DFT results

Task: estimate the PBEsol result for SnGe3 (P-4m2).
Answer: unit-cell volume 103.8 Å³ and number of formula units Z 1

Task: estimate the r2SCAN result for Y₂SeS (R3m).
Answer: unit-cell volume (hexagonal axes) 272.8 Å³ and number of formula units Z 3

Task: estimate the PBEsol result for In₃AlAs₄ (P4̄m2).
Answer: unit-cell volume 213.6 Å³, number of formula units Z 1 and volume per atom 26.70 Å³

Q: What does r2SCAN give for Ag₂InAlTe₄ (I4̄)?
A: The unit-cell volume is 518.1 Å³, the number of formula units Z is 2 and the volume per atom is 32.38 Å³.

Task: estimate the PBEsol result for CuNbO₃ (P2₁/c).
Answer: unit-cell volume (Z = 4) 217.8 Å³ and volume per atom 10.89 Å³

Task: estimate the r2SCAN result for InB₄N₃P₂ (Imm2).
Answer: unit-cell volume (Z = 2) 203.0 Å³

Q: What does r2SCAN+U give for Fe2VSb3O12 (I41md)?
A: The unit-cell volume (Z = 4) is 797.0 Å³.

Task: estimate the PBEsol result for HfZrTi₂Si₈ (C222).
Answer: unit-cell volume 360.1 Å³, number of formula units Z 2 and volume per atom 15.00 Å³

Task: estimate the PBEsol result for ordered RbO₃I₀.₅Br₀.₅ (R3m).
Answer: unit-cell volume (hexagonal axes) 539.9 Å³ and number of atoms in the cell 30

Q: What does PBE give for Cs₆GaSb₃ (P2₁/m)?
A: The unit-cell volume is 939.6 Å³ and the number of formula units Z is 2.

Task: estimate the MACE-MPA-0+D3(BJ) (machine-learned potential) result for Janus SnSSe (P3m1).
Answer: unit-cell volume (Z = 1) 71.98 Å³ and volume per atom 23.99 Å³

Task: estimate the r2SCAN result for InPb (I4₁/amd).
Answer: unit-cell volume (8 atoms) 231.8 Å³

Q: What does r2SCAN give for WSi (P213)?
A: The unit-cell volume (Z = 4) is 115.0 Å³ and the volume per atom is 14.37 Å³.

Task: estimate the PBEsol result for Cr₃Fe (R3̄m).
Answer: unit-cell volume (hexagonal axes) 131.9 Å³ and number of formula units Z 3

Q: What does r2SCAN give for D022 NbPd₃ (I4/mmm)?
A: The unit-cell volume (Z = 2) is 122.4 Å³ and the volume per atom is 15.30 Å³.

Q: What does r2SCAN give for chalcopyrite CuAlTe₂?
A: The unit-cell volume (Z = 4) is 438.2 Å³.

Task: estimate the PBEsol result for ordered Mo₀.₂₅W₀.₇₅ (Fm3̄m).
Answer: unit-cell volume (16 atoms) 249.9 Å³

Q: What does vdW-DF-cx give for TiCo2Al3 (P4/mmm)?
A: The unit-cell volume is 76.96 Å³ and the number of formula units Z is 1.

Q: What does r2SCAN+rVV10 give for MgSbAs (I2₁2₁2₁)?
A: The unit-cell volume (12 atoms) is 321.7 Å³ and the volume per atom is 26.81 Å³.

Q: What does r2SCAN+rVV10 give for Tl2ZrS3 (P21/m)?
A: The unit-cell volume (12 atoms) is 303.7 Å³ and the volume per atom is 25.31 Å³.

Q: What does r2SCAN give for CuAuIn (Imma)?
A: The unit-cell volume is 230.0 Å³ and the number of atoms in the cell is 12.

Q: What does MACE-MPA-0 (machine-learned potential) give for PbCdSSe (P4/mmm)?
A: The unit-cell volume (Z = 1) is 102.4 Å³.

Q: What does r2SCAN give for Mg₂MnTiN₄ (P2/m)?
A: The unit-cell volume (Z = 1) is 75.36 Å³ and the volume per atom is 9.420 Å³.

Task: estimate the TPSS result for Sr₂ZrTiO₆ (P4/mmm).
Answer: unit-cell volume 132.7 Å³, number of formula units Z 1 and volume per atom 13.27 Å³